With DFT (r2SCAN), we obtain for RhSrBN in P4/nmm a quadrupole coupling size (B) of 2.21 MHz, a highest NQR line (B) of 1.10 MHz, a field gradient Vzz (N) of -1.92 ×10²¹ V/m², a field gradient's asymmetry (N) of 0.00, a quadrupole coupling size (N) of 0.951 MHz and a highest NQR line (N) of 0.714 MHz.